Calculated properties

Within HSE06+SOC, CB electrons in Nb<sub>4</sub>AlC<sub>3</sub> (No. 194) is found to have a thermoelectric power at 300 K and a carrier density of 1e+18 cm⁻³ of -13 uV/K, a thermoelectric power at 300 K and a carrier density of 1e+19 cm⁻³ of -13 uV/K, a thermoelectric power at 300 K and a carrier density of 1e+20 cm⁻³ of -13 uV/K and a thermoelectric power at 300 K and a carrier density of 1e+21 cm⁻³ of -14 uV/K.